Calculated properties

triclinic MoNaO2 in P-1 / hybrid DFT (HSE06) / volume of the conventional unit cell (Z = 4): 167.5 Å³
orthorhombic Sn2Ge6Se6TeS in Imm2 / DFT-PBEsol / volume of the conventional unit cell: 742.3 Å³ / number of formula units Z: 2